I4/mmm Sr3Ti2O7(001) grown on P6_3/mmc WS2(0001) by r²SCAN+rVV10 => W_sep 0.436 J m⁻², minimum interfacial distance 3.19 Å, dipole potential step across the interface -0.536 eV
Cu2BaO3 in Cmmm, at 600 K by DFT-r2SCAN => median speed of heat-carrying phonons along the highest-κ direction 2.4 km/s, median phonon lifetime (heat-carrying modes, κ_max direction) 2.4 ps
AuAg2LiBr6 in P1 by r²SCAN+rVV10 => average atomic basin volume of lithium from Bader analysis 4.0 Å^3, average atomic basin volume of silver from Bader analysis 20.5 Å^3, average atomic basin volume of gold from Bader analysis 20.6 Å^3, average atomic basin volume of bromine from Bader analysis 33.3 Å^3
A15 OsMo3(100) in Pm-3n, slab: large by BEEF-vdW, on RPBE's structures => adsorption energy ΔE_N calculated with the BEEF-vdW functional -1.81 eV, adsorption energy ΔE_O calculated with the BEEF-vdW functional -1.54 eV, BEEF-vdW adsorption energy of N relative to that of O -0.27 eV